Ru2RhAl3 (space group Cmmm) | r2SCAN | ruthenium electric field gradient (V<sub>zz</sub>): -2.28 ×10²¹ V/m² | EFG asymmetry parameter η at the Ru site: 0.12 | Ru quadrupolar coupling magnitude: 25.4 MHz | highest Ru NQR frequency: 7.59 MHz | rhodium electric field gradient (V<sub>zz</sub>): 5.14 ×10²¹ V/m² | EFG asymmetry parameter η at the Rh site: 0.15
Sr<sub>3</sub>Ge<sub>2</sub>B<sub>6</sub>O<sub>16</sub> (space group P-1), hydrogen interstitial defect (H<sub>i</sub>), in the growth limit that most favours this defect | r2SCAN with HSE06 band edges | defect formation energy E^f for a mid-gap Fermi level: 1.52 eV
Ba<sub>3</sub>MgMo<sub>2</sub>O<sub>9</sub> (space group C2) | r2SCAN+U and HSE06 | strongest infrared line wavenumber: 272 1/cm | intensity of the strongest IR band: 1812 km/mol | combined IR intensity of all vibrational modes: 17609 km/mol | highest LO frequency of the IR-active modes: 777 1/cm
La<sub>3</sub>BiO<sub>4</sub>Se<sub>3</sub> (space group Amm2) | r2SCAN + spin-orbit coupling | intrinsic S<sub>aa</sub>(900 K): 774 uV/K | undoped b-axis Seebeck coefficient at 900 K: 193 uV/K | S<sub>c</sub> (undoped, 900 K): -389 uV/K
zinc orthosilicate-III (space group Pnma), aluminum incorporated on the silicon sublattice (Al<sub>Si</sub>), in the growth limit that most favours this defect | r2SCAN with HSE06 band edges (remark: further charges may be stable) | defect formation energy E^f for a mid-gap Fermi level: 1.65 eV
Ag2In2Se3S (space group C2), Cr on In's site | HSE06 | trap level E<sub>t</sub> − E<sub>v</sub> (+/0): 0.11 eV | trap depth E<sub>c</sub> − E<sub>t</sub> (+/0): 1.06 eV | trap level E<sub>t</sub> − E<sub>v</sub> (0/-): 1.02 eV | trap depth E<sub>c</sub> − E<sub>t</sub> (0/-): 0.15 eV
gallium(III) nitride (GaN), (10-10) slab | r2SCAN | surface ionization energy: 5.86 eV [observed: GaN (P63mc): surface ionisation energy 7.5 eV (p-type; sum of electron affinity and band gap)]
Zr<sub>5</sub>ZnAs<sub>3</sub> (space group P6<sub>3</sub>/mcm) | r2SCAN | electron occupation of the 4d subshell per zirconium atom: 3.3 | occupied Zr 4d band center relative to the Fermi level: -2.28 eV | electron occupation of the 3d subshell per zinc atom: 9.9 | occupied Zn 3d band center relative to the Fermi level: -7.73 eV | electron occupation of the 4s subshell per arsenic atom: 1.5 | occupied As 4s band center relative to the Fermi level: -11.92 eV
Sr<sub>2</sub>IrPt<sub>3</sub>Sb<sub>4</sub> (space group P-4m2) | r2SCAN | product of resistivity and electron mean free path along the least favourable axis: 57.0 ×10⁻¹⁶ Ω m²
C22H14O (space group P-1) | r2SCAN+rVV10 | effective mass of electrons at an angle of 23° to the crystallographic a axis: 2.5 m0 | effective mass of electrons at an angle of 5° to the crystallographic c axis: 6.9 m0
Ta14WMo (space group P4/mmm) | r2SCAN | Ta-5d N(E<sub>F</sub>) per eV per Ta atom: 0.98 | W-5d N(E<sub>F</sub>) per eV per W atom: 0.75 | Mo-4d N(E<sub>F</sub>) per eV per Mo atom: 0.77
Cs2Rb2RuO4 (space group C2/m) | r2SCAN | cesium electric field gradient (V<sub>zz</sub>): 15.7 ×10²¹ V/m² | EFG asymmetry parameter η at the Cs site: 0.45 | Cs quadrupolar coupling magnitude: 1.30 MHz | highest Cs NQR frequency: 0.273 MHz | rubidium electric field gradient (V<sub>zz</sub>): 7.78 ×10²¹ V/m² | EFG asymmetry parameter η at the Rb site: 0.90